Simulation summary

When Hf2P2S (P-3m1) is calculated with PBE, the cell volume V (5 atoms) is 96.07 Å³. When Mg2Zn3S2Se3 (R3m) is calculated with r2SCAN50, the volume of the conventional unit cell (hexagonal axes, 30 atoms) is 676.5 Å³ and the volume per atom is 22.55 Å³. When HfGeTi2Se8 (Pmm2) is calculated with rVV10, the cell volume (Z = 1) is 303.0 Å³. We ran r²SCAN on SrGdO4 (Cm) and found that its conventional cell volume (12 atoms) is 184.7 Å³.